We ran r2SCAN on Pt6GaSn [I-42m] and found that its cell volume is 250.2 Å³ and its number of atoms in the cell is 16.
When Cs₂AgCuBr₄ [Fddd] is calculated with r2SCAN+rVV10, the volume of the unit cell is 2170 Å³ and the number of formula units Z is 8.
We ran r2SCAN on Zr₂₅Ge₆N₈Te₄ [C2/m] and found that its conventional cell volume (Z = 2) is 1593 Å³.
We ran r2SCAN on Zr4TiIn3 [I4/mmm] and found that its unit cell volume (16 atoms) is 345.9 Å³.